First-principles data

With DFT-PBEsol, we obtain for Zr4Si5Ge3 in Cm a unit cell volume of 404.2 Å³ and a number of formula units Z of 2.
Calculations on Ca2AlGaO5 in Cm with SevenNet-l3i5 (machine-learned potential) yield a unit-cell volume (36 atoms) of 439.0 Å³ and a volume per atom of 12.19 Å³.
Calculations on LaRu2P2 in I4/mmm with DFT-PBE yield a unit cell volume of 178.3 Å³ and a number of formula units Z of 2.
With DFT-r2SCAN, we obtain for B19 MgCd a unit cell volume (4 atoms) of 83.08 Å³.
With SG4, we obtain for Y2Ni8SiGe in Immm a unit cell volume of 320.9 Å³, a number of atoms in the cell of 24 and a volume per atom of 13.37 Å³.
With r2SCAN+D4, we obtain for antimony(V) fluoride in C2/m a volume of the conventional unit cell of 337.0 Å³ and a number of atoms in the cell of 24.
With DFT-PBEsol, we obtain for Ni2CuAl in I4/mmm a unit cell volume of 89.54 Å³, a number of formula units Z of 2 and a volume per atom of 11.19 Å³.
With SevenNet-l3i5+D3(BJ) (machine-learned potential), we obtain for CaCd2ZnTe4 in R3m a cell volume V (hexagonal axes) of 834.9 Å³ and a number of atoms in the cell of 24.
With DFT-PBEsol, we obtain for Co2Pt3Cu2 in R3m (remark: doubtful) a unit cell volume (hexagonal axes) of 272.0 Å³ and a number of atoms in the cell of 21.
With DFT-HSE06, we obtain for AuIn2 in I4/mcm a unit-cell volume of 267.2 Å³ and a number of atoms in the cell of 12.
With BLYP, we obtain for W2RuN in P-6m2 a cell volume V of 53.14 Å³, a number of atoms in the cell of 4 and a volume per atom of 13.29 Å³.
Calculations on GeSiN2O in P2_1 with DFT-PBE yield a volume of the unit cell of 131.9 Å³ and a number of atoms in the cell of 10.
Calculations on antifluorite dicalcium silicide with PET-OMAD-S (machine-learned potential) yield a volume of the unit cell (12 atoms) of 355.7 Å³.
With SevenNet-0 (machine-learned potential), we obtain for Sc3NiC4 in Immm a cell volume of 179.2 Å³ and a number of formula units Z of 2.
Calculations on CuPd2F6 in P2_1/c with DFT-r2SCAN yield a unit-cell volume of 938.2 Å³ and a number of atoms in the cell of 72.
With PET-OMat-S (machine-learned potential), we obtain for Ba6Mn2N6O in R-3 a unit-cell volume (hexagonal axes) of 972.6 Å³ and a number of formula units Z of 3.
With DFT-PBEsol, we obtain for scandium sesquitelluride in Fddd a cell volume V of 2286 Å³ and a number of atoms in the cell of 80.
Calculations on KCN in R3m with DFT-HSE06 yield a unit cell volume (hexagonal axes) of 180.6 Å³ and a number of formula units Z of 3.
With DFT-r2SCAN, we obtain for HfPdZn11 in C2/m a unit cell volume (Z = 2) of 380.1 Å³ and a volume per atom of 14.62 Å³.
Calculations on InTeS in Cmcm with r2SCAN+rVV10 yield a conventional cell volume (Z = 4) of 313.9 Å³.
With DFT-r2SCAN, we obtain for orthorhombic bismuth fluoride a volume of the unit cell of 212.2 Å³ and a number of formula units Z of 4.
Calculations on CaHf2S4 in P2/m with DFT-r2SCAN yield a unit cell volume of 150.2 Å³, a number of formula units Z of 1 and a volume per atom of 21.46 Å³.
With DFT-r2SCAN, we obtain for In2AlGaN2Sb2 in Pm a unit cell volume (8 atoms) of 177.8 Å³ and a volume per atom of 22.22 Å³.
Calculations on BeAl2VO6 in P-1 with r2SCAN+U yield a volume of the unit cell of 182.0 Å³, a number of atoms in the cell of 20 and a volume per atom of 9.100 Å³.